r²SCAN predicts that LiLaF4 (I41/a) has an absolute value of eQV_zz/h at the lanthanum nucleus of 39.1 MHz, a La NQR frequency ν_NQR (highest line) of 8.37 MHz, an electric field gradient (EFG) Vzz at fluorine nuclei of -2.44 ×10²¹ V/m² and an EFG asymmetry (F) of 0.17. r²SCAN predicts that ZrPdZn4 (P6/mmm) has an absolute value of eQV_zz/h at the palladium nucleus of 51.6 MHz, a Pd NQR frequency ν_NQR (highest line) of 15.5 MHz, an electric field gradient (EFG) Vzz at zinc nuclei of 4.75 ×10²¹ V/m², an EFG asymmetry (Zn) of 0.00, an absolute value of eQV_zz/h at the zinc nucleus of 14.0 MHz and a Zn NQR frequency ν_NQR (highest line) of 4.20 MHz. r²SCAN predicts that ScTiNi2Sn2 (R3m) has an absolute value of eQV_zz/h at the titanium nucleus of 2.28 MHz and a Ti NQR frequency ν_NQR (highest line) of 0.488 MHz. r2SCAN+U+rVV10 gives Mn3GeCl8 (R-3m) an absolute value of eQV_zz/h at the germanium nucleus of 7.10 MHz and a Ge NQR frequency ν_NQR (highest line) of 1.18 MHz. r2SCAN+rVV10 predicts that MgIn2Po4 (I-42m) has an absolute value of eQV_zz/h at the indium nucleus of 25.8 MHz, an In NQR frequency ν_NQR (highest line) of 4.30 MHz, an electric field gradient (EFG) Vzz at polonium nuclei of -67.3 ×10²¹ V/m² and an EFG asymmetry (Po) of 0.44. r²SCAN gives VNiB (Cmcm) an absolute value of eQV_zz/h at the nickel nucleus of 5.26 MHz, a Ni NQR frequency ν_NQR (highest line) of 2.63 MHz, an electric field gradient (EFG) Vzz at boron nuclei of 0.08 ×10²¹ V/m², an EFG asymmetry (B) of 0.52, an absolute value of eQV_zz/h at the boron nucleus of 0.081 MHz and a B NQR frequency ν_NQR (highest line) of 0.042 MHz. r²SCAN predicts that ZrCoZn3 (P21/m) has an absolute value of eQV_zz/h at the cobalt nucleus of 19.0 MHz and a Co NQR frequency ν_NQR (highest line) of 4.03 MHz. r2SCAN+rVV10 predicts that GdScH2Cl4 (P-6m2) has an absolute value of eQV_zz/h at the scandium nucleus of 12.5 MHz and a Sc NQR frequency ν_NQR (highest line) of 2.69 MHz. r²SCAN predicts that ordered AgIn0.5Al0.5 (Pmm2) has an absolute value of eQV_zz/h at the aluminum nucleus of 5.37 MHz and an Al NQR frequency ν_NQR (highest line) of 1.51 MHz. r²SCAN predicts that Mg2HfPd2 (Cmmm) has an absolute value of eQV_zz/h at the hafnium nucleus of 394 MHz, a Hf NQR frequency ν_NQR (highest line) of 83.9 MHz, an electric field gradient (EFG) Vzz at palladium nuclei of -2.39 ×10²¹ V/m², an EFG asymmetry (Pd) of 0.70, an absolute value of eQV_zz/h at the palladium nucleus of 38.1 MHz and a Pd NQR frequency ν_NQR (highest line) of 10.6 MHz. r²SCAN predicts that CaCuMnSe3 (P21/m) has an absolute value of eQV_zz/h at the copper nucleus of 7.15 MHz, a Cu NQR frequency ν_NQR (highest line) of 3.97 MHz, an electric field gradient (EFG) Vzz at manganese nuclei of 0.61 ×10²¹ V/m², an EFG asymmetry (Mn) of 0.09, an absolute value of eQV_zz/h at the manganese nucleus of 4.87 MHz and a Mn NQR frequency ν_NQR (highest line) of 1.46 MHz. r²SCAN gives ScGa2AlO6 (C2/c) an absolute value of eQV_zz/h at the gallium nucleus of 17.3 MHz, a Ga NQR frequency ν_NQR (highest line) of 8.80 MHz, an electric field gradient (EFG) Vzz at aluminum nuclei of -2.05 ×10²¹ V/m², an EFG asymmetry (Al) of 0.35, an absolute value of eQV_zz/h at the aluminum nucleus of 7.25 MHz and an Al NQR frequency ν_NQR (highest line) of 2.13 MHz. r2SCAN+rVV10 predicts that SrLaGaS4 (P21/m) has an absolute value of eQV_zz/h at the lanthanum nucleus of 54.4 MHz, a La NQR frequency ν_NQR (highest line) of 10.7 MHz, an electric field gradient (EFG) Vzz at gallium nuclei of -1.82 ×10²¹ V/m², an EFG asymmetry (Ga) of 0.13, an absolute value of eQV_zz/h at the gallium nucleus of 7.51 MHz and a Ga NQR frequency ν_NQR (highest line) of 3.77 MHz. r²SCAN gives Sc2MgIr (P4/mmm) an absolute value of eQV_zz/h at the magnesium nucleus of 3.77 MHz and a Mg NQR frequency ν_NQR (highest line) of 1.13 MHz. r²SCAN predicts that Sc4NiZnGa2 (R-3m) has an absolute value of eQV_zz/h at the zinc nucleus of 2.71 MHz, a Zn NQR frequency ν_NQR (highest line) of 0.813 MHz, an electric field gradient (EFG) Vzz at gallium nuclei of 0.07 ×10²¹ V/m², an EFG asymmetry (Ga) of 0.00, an absolute value of eQV_zz/h at the gallium nucleus of 0.293 MHz and a Ga NQR frequency ν_NQR (highest line) of 0.147 MHz. r2SCAN+U predicts that La2NiIrO6 (P-1) has an absolute value of eQV_zz/h at the nickel nucleus of 6.29 MHz and a Ni NQR frequency ν_NQR (highest line) of 3.17 MHz. r2SCAN+U+rVV10 predicts that C6H18N2O10Te2V2 (P21/c) has an absolute value of eQV_zz/h at the vanadium nucleus of 7.53 MHz, a V NQR frequency ν_NQR (highest line) of 1.56 MHz, an electric field gradient (EFG) Vzz at tellurium nuclei of -46.0 ×10²¹ V/m² and an EFG asymmetry (Te) of 0.11. r²SCAN predicts that MnScInS4 (Imma) has an absolute value of eQV_zz/h at the scandium nucleus of 3.07 MHz, a Sc NQR frequency ν_NQR (highest line) of 0.638 MHz, an electric field gradient (EFG) Vzz at indium nuclei of -2.93 ×10²¹ V/m², an EFG asymmetry (In) of 0.81, an absolute value of eQV_zz/h at the indium nucleus of 54.8 MHz and an In NQR frequency ν_NQR (highest line) of 8.62 MHz. r²SCAN predicts that Au6ZnGa (P-1) has an absolute value of eQV_zz/h at the gallium nucleus of 38.1 MHz and a Ga NQR frequency ν_NQR (highest line) of 19.1 MHz. r²SCAN gives BaZn2F6 (P-31m) an absolute value of eQV_zz/h at the zinc nucleus of 0.758 MHz, a Zn NQR frequency ν_NQR (highest line) of 0.227 MHz, an electric field gradient (EFG) Vzz at fluorine nuclei of -4.81 ×10²¹ V/m² and an EFG asymmetry (F) of 0.53. r²SCAN predicts that Zr2MnZn (P4/mmm) has an absolute value of eQV_zz/h at the manganese nucleus of 2.49 MHz, a Mn NQR frequency ν_NQR (highest line) of 0.748 MHz, an electric field gradient (EFG) Vzz at zinc nuclei of -0.65 ×10²¹ V/m², an EFG asymmetry (Zn) of 0.00, an absolute value of eQV_zz/h at the zinc nucleus of 1.92 MHz and a Zn NQR frequency ν_NQR (highest line) of 0.575 MHz. r²SCAN predicts that ordered Mn2Ga0.5Al0.5C (P-6m2) has an absolute value of eQV_zz/h at the aluminum nucleus of 9.36 MHz, an Al NQR frequency ν_NQR (highest line) of 2.81 MHz, an electric field gradient (EFG) Vzz at carbon nuclei of 0.46 ×10²¹ V/m² and an EFG asymmetry (C) of 0.00. r²SCAN predicts that RbGd(SO4)2·H2O (P21/c) has an absolute value of eQV_zz/h at the gadolinium nucleus of 125 MHz and a Gd NQR frequency ν_NQR (highest line) of 70.4 MHz. r²SCAN gives ZnScGaO4 (Imma) an absolute value of eQV_zz/h at the scandium nucleus of 12.2 MHz, a Sc NQR frequency ν_NQR (highest line) of 2.39 MHz, an electric field gradient (EFG) Vzz at gallium nuclei of 1.00 ×10²¹ V/m², an EFG asymmetry (Ga) of 0.04, an absolute value of eQV_zz/h at the gallium nucleus of 4.15 MHz and a Ga NQR frequency ν_NQR (highest line) of 2.08 MHz. r²SCAN predicts that VCrGa (C2/m) has an absolute value of eQV_zz/h at the chromium nucleus of 4.10 MHz, a Cr NQR frequency ν_NQR (highest line) of 2.29 MHz, an electric field gradient (EFG) Vzz at gallium nuclei of 5.63 ×10²¹ V/m², an EFG asymmetry (Ga) of 0.00, an absolute value of eQV_zz/h at the gallium nucleus of 23.3 MHz and a Ga NQR frequency ν_NQR (highest line) of 11.6 MHz. r2SCAN+rVV10 gives BaVSe3 (P21/m) an absolute value of eQV_zz/h at the vanadium nucleus of 9.87 MHz and a V NQR frequency ν_NQR (highest line) of 2.12 MHz. r²SCAN gives YNbAsO (P4/nmm) an absolute value of eQV_zz/h at the oxygen nucleus of 0.665 MHz and an O NQR frequency ν_NQR (highest line) of 0.200 MHz. r2SCAN+rVV10 predicts that Ag2PbGeSe4 (I222) has an absolute value of eQV_zz/h at the germanium nucleus of 3.23 MHz, a Ge NQR frequency ν_NQR (highest line) of 0.532 MHz, an electric field gradient (EFG) Vzz at selenium nuclei of 25.9 ×10²¹ V/m² and an EFG asymmetry (Se) of 0.27. r²SCAN gives CaZr(PO4)2 (C2/m) an absolute value of eQV_zz/h at the zirconium nucleus of 39.9 MHz, a Zr NQR frequency ν_NQR (highest line) of 11.6 MHz, an electric field gradient (EFG) Vzz at phosphorus nuclei of -3.37 ×10²¹ V/m² and an EFG asymmetry (P) of 0.06. r²SCAN predicts that ScNiRhSi2 (I-4m2) has an absolute value of eQV_zz/h at the nickel nucleus of 2.21 MHz, a Ni NQR frequency ν_NQR (highest line) of 1.11 MHz, an electric field gradient (EFG) Vzz at rhodium nuclei of -0.40 ×10²¹ V/m², an EFG asymmetry (Rh) of 0.00, an electric field gradient (EFG) Vzz at silicon nuclei of -0.68 ×10²¹ V/m² and an EFG asymmetry (Si) of 0.70. r²SCAN gives KMg(NH)(NH2) (Pnma) an absolute value of eQV_zz/h at the magnesium nucleus of 6.12 MHz and a Mg NQR frequency ν_NQR (highest line) of 1.77 MHz. r²SCAN predicts that KNaAl2O(AsO4)2 (Pnma) has an absolute value of eQV_zz/h at the sodium nucleus of 3.07 MHz and a Na NQR frequency ν_NQR (highest line) of 1.56 MHz.